DFT results

BaGa2GeO6 [R-3] (R-3 order with 33% unlike pairs) was studied in WC (remark: doubtful: it includes the strain energy of another functional's geometry), where its energy relative to the R-3 order with 67% unlike pairs equals 82.75 meV/atom.